Q: What does DFT (r2SCAN) give for PaAlBr₄Cl₄ in I-4?
A: The conventional cell volume is 649.0 Å³ and the number of formula units Z is 2.